When Zr2VPtN (space group P4/mmm, #123) is calculated with r2SCAN meta-GGA, the average QTAIM atomic volume of Zr is 13.1 Å³, the average QTAIM atomic volume of V is 11.8 Å³, the average QTAIM atomic volume of Pt is 29.0 Å³ and the average QTAIM atomic volume of N is 11.0 Å³.
We ran r²SCAN+rVV10 on amorphous Hf83Lu17 oxynitride with 50% N (remark: a learned potential made the glass) and found that its high-frequency dielectric constant is 5.99 and its relative permittivity εr (static) is 28.0.
We ran r²SCAN + SOC on CsGdTe4 (space group P4/nbm, #125) and found that its m_orb(Gd) for M ∥ [110] is 0.022 μB and its m_orb(Gd) for M ∥ [1 −1 0] is 0.022 μB.
We ran r²SCAN+rVV10 on Sr4P2Te (space group Fd-3m) (at 300 K) and found that its median phonon MFP for thermal transport is 29 nm, its median group velocity of heat-carrying phonons is 1.8 km/s and its median τ of heat-carrying phonons is 15 ps.
When Pnma NdRhO3(001) on P21/c Ba2Bi2O5(100) is calculated with r²SCAN+rVV10 with HSE06 band edges (remark: 4f levels left out), the valence band offset of NdRhO3 with respect to Ba2Bi2O5 is 0.0736 eV and the conduction band offset of NdRhO3 with respect to Ba2Bi2O5 is -0.393 eV.
We ran PBE0 on a Sc_Hf-Li_i pair in monoclinic hafnium oxide (remark: some electrons of Sc_Hf–Li_i(-1) may be the host's own) and found that its association energy for (Sc_Hf–Li_i)[−1] formed from Sc_Hf[−1] + Li_i[0] (energy cost of separating the pair) is 0.32 eV.
We ran r²SCAN with HSE06 band edges on TiSi on Si(111), with segregated S (remark: this method failed its lab check) and found that its Ec − EF at the interface is 0.41 eV and its EF − Ev at the interface is 0.71 eV.
We ran r2SCAN meta-GGA on Sr2Pd2Al (space group C2/c, #15) and found that its occupation n_4d per Pd atom is 9.5, its band center ε_4d − EF of occupied Pd states is -3.15 eV, its occupation n_3p per Al atom is 2.6 and its band center ε_3p − EF of occupied Al states is -2.17 eV.
When Sc2Ir5P2 (space group P4/mmm) is calculated with r2SCAN meta-GGA, the temperature coefficient of resistivity at room temperature is 0.38 % per K, the electrical resistivity at 77 K is 3.5 μΩ-cm, the lowest 8 nm nanowire resistivity among the three axes at room temperature is 42 μΩ-cm, the current-weighted average electron MFP ⟨ℓ⟩ at room temperature is 9.2 nm, the Drude scattering time τ at room temperature is 18 fs and the κe (Wiedemann–Franz, 300 K) is 30 W/(m·K).
When Ag3ZnAl2 (space group Pmmn, #59) is calculated with r2SCAN meta-GGA, the occupation n_4d per Ag atom is 9.8, the band center ε_4d − EF of occupied Ag states is -5.60 eV, the occupation n_3d per Zn atom is 10, the band center ε_3d − EF of occupied Zn states is -7.85 eV, the occupation n_3p per Al atom is 2.7 and the band center ε_3p − EF of occupied Al states is -3.97 eV.
We ran r²SCAN+rVV10 on the (10-17) facet of ordered Bi2Te1.5S1.5 (space group R3m, #160) and found that its surface energy is 0.50 J m-2.
When 3R-copper aluminum oxide is calculated with r²SCAN+U, the calculated Eg^dir is 3.47 eV.
When GST124 (space group R3m, #160) is calculated with r²SCAN+rVV10, the √⟨u²⟩ per Cartesian component for Ge at 0 K is 0.050 angstrom, the √⟨u²⟩ per Cartesian component for Sb at 0 K is 0.045 angstrom and the √⟨u²⟩ per Cartesian component for Te at 0 K is 0.042 angstrom.
When ordered Cd0.5Zn0.5SnAs2 (space group I-4, #82) (at 6 gigapascals) is calculated with DFT (PBEsol) (remark: doubtful: the gap is so narrow that the bands may be crossed or inverted), the calculated Eg (direct) is 0.035 eV.
When Na2CaI2Br2 (space group C2/m, #12) is calculated with r²SCAN+rVV10 shifted to the HSE06 gap, the b-axis refractive index at 589 nm is 1.84, the n (λ = 589 nm, E at 12° to a) is 1.84 and the 589 nm refractive index for polarization 36° off the c-axis is 1.90.
We ran r2SCAN meta-GGA on CaTiTeO6 (space group P312, #149) (at a temperature of 600 K) and found that its median phonon MFP for thermal transport is 13 nm, its median group velocity of heat-carrying phonons is 3.1 km/s and its median τ of heat-carrying phonons is 3.9 ps.